Calculated properties

crystal & symmetry & case & theory & remark & phonon thermal conductivity κ$_{ph}$ in the direction where it is highest, from the Boltzmann equation with r2SCAN+U at 300 K [W m⁻¹ K⁻¹] & r2SCAN+U BTE mean phonon thermal conductivity at 300 K neglecting phonon-isotope scattering [W m⁻¹ K⁻¹] & κ$_L$ along a at 300 K (BTE, r2SCAN+U) [W m⁻¹ K⁻¹] & b-axis κ$_L$ at 300 K from the phonon BTE with r2SCAN+U [W m⁻¹ K⁻¹] & c-axis lattice thermal conductivity at 300 K from the Boltzmann transport equation with r2SCAN+U [W m⁻¹ K⁻¹] \\
\hline
LiCr(CO3)2 & R-3 & temperature: 300 & r2SCAN+U & without scattering by spins & 13.58 & 10.57 & 13.58 & 13.58 & 4.30 \\